DFT results

AlGaCu<sub>2</sub>O<sub>4</sub> (P-3m1) was studied in MACE-MPA-0 (machine-learned potential), where its cell volume V equals 86.90 Å³ and its number of atoms in the cell equals 8.
Within DFT (r2SCAN), PdFe<sub>4</sub>Ta (F-43m) is found to have a cell volume V of 314.4 Å³ and a number of formula units Z of 4.